r2SCAN meta-GGA predicts that BaLa2O4 [No. 62] has a closest La–O contact distance of 2.36 Å and a closest Ba–O contact distance of 2.80 Å.
r2SCAN meta-GGA predicts that LaPtGe [I41md] has a closest Pt–Ge contact distance of 2.49 Å and a closest La–Ge contact distance of 3.27 Å.
r2SCAN meta-GGA gives Zr4RhZn [No. 123] a closest Zr–Rh contact distance of 2.85 Å and a closest Zr–Zn contact distance of 2.92 Å.
r2SCAN meta-GGA predicts that Mg3MnS4 [No. 13] has a closest Mg–S contact distance of 2.60 Å and a closest Mn–S contact distance of 2.60 Å.